Simulation summary

crystal & symmetry & system & theory & remark & result \\
\hline
Ba-Rh-Cu compound Ba$_2$RhCu$_2$ & R$\bar{3}$m & - & DFT (PBEsol) & - & lowest optical phonon at the zone centre (negative if imaginary) 25.32 cm⁻¹ \\
Sr$_2$NBr & R$\bar{3}$m & T/K = 600 & DFT (r2SCAN) & - & lattice thermal conductivity 1.7 W/(m K); isotopically pure lattice thermal conductivity 1.7 W/(m K); lattice thermal conductivity in 100 nm grains 1.5 W/(m K); lattice thermal diffusivity 1.0 mm²/s; isochoric heat capacity 1.66 MJ/(m³ K); heat capacity weighted anharmonic linewidth percent of frequency 7.4 \\
magnesium ruthenium iridium oxide (MgRuIrO$_6$) & P$\bar{3}$1c & - & DFT (r2SCAN) & - & shear modulus 121 GPa; Young's modulus 306 GPa; Poisson ratio 0.27; density 7.53 g/cm³; hydrostatic bulk modulus 220 GPa; universal anisotropy index 0.70 \\
C5H14N2O7Se2V & P21 & - & r2SCAN+rVV10 & - & energy above hull 220 meV/atom; cohesive energy 4.23 eV/atom; density 2.40 g/cm³ \\
CuAgHgSnSe2Te2 & C2 & -0.8% biaxial strain in the (010) plane & hybrid DFT (HSE06) & - & volume 29.2 Å³ per atom \\
Pd$_4$Te$_3$Se$_2$ & C2/m & - & DFT (r2SCAN) & - & volume 21.5 Å³ per atom \\
Zr-Ir-Bi compound ZrIrBi & F$\bar{4}$3m & T/K = 600 & DFT (r2SCAN) & - & frequency below which heat is carried in 100 nm grains (50%) 66 cm-1; frequency below which heat is carried in 100 nm grains (90%) 127 cm-1 \\
amorphous La44Ta33Hf17Al6 oxide & - & - & r2SCAN with HSE06's shift & a learned potential made the glass & theoretical Tauc gap 5.19 eV; refractive index at 633 nm 2.050 \\
amorphous Sb20Te66Se14 & - & - & r2SCAN+rVV10 & a learned potential made the glass; this method failed its lab check; its conductivities tend to be low & Allen-Feldman thermal conductivity at 300 K 0.152 W/(m K); thermal diffusivity at 300 K 0.131 mm²/s \\
BaGaSiF & P4/nmm & - & DFT (r2SCAN) & doubtful & density of states within about 0.2 eV of the Fermi level 0.100 states/eV per atom \\
V-W-Mo compound V$_2$W$_4$Mo$_3$ & P$\bar{3}$m1 & - & DFT (r2SCAN) & - & shear modulus 124 GPa; Young's modulus 324 GPa; Poisson ratio 0.31; density 13.7 g/cm³; hydrostatic bulk modulus 279 GPa; universal anisotropy index 0.19 \\
Ca-Sc-Au compound CaScAu$_2$ & P4/mmm & - & DFT (r2SCAN) & - & volume 21.4 Å³ per atom \\
titanium tin selenide (TiSn$_2$Se$_6$) & C2/m & - & r2SCAN+rVV10 & - & theoretical layer band gap 0.28 eV; theoretical layer least direct gap 0.78 eV; theoretical layer band gap with spin-orbit coupling 0.27 eV \\
potassium sodium aluminum oxide (K$_2$NaAlO$_3$) & Cmme & T/K = 300 & DFT (r2SCAN) & - & frequency below which heat is carried (50%) 71 cm-1; frequency below which heat is carried (90%) 319 cm-1 \\
glassy Ta$_2$O$_5$-HfO$_2$-GeO$_2$-SiO$_2$ (molar ratio 44.9:24.6:15.9:14.5) & - & - & r2SCAN+rVV10 & a learned potential made the glass; this method failed its lab check; its conductivities tend to be low & Allen-Feldman thermal conductivity (600 K) 0.747 W/(m K) \\
La-Pt-Zn-Ga compound La$_2$PtZn$_3$Ga$_4$ & P$\bar{4}$m2 & - & DFT (r2SCAN) & - & mean Bader charge (La) 1.52 e; mean Bader charge (Pt) -1.32 e; mean Bader charge (Zn) -0.27 e; mean Bader charge (Ga) -0.22 e \\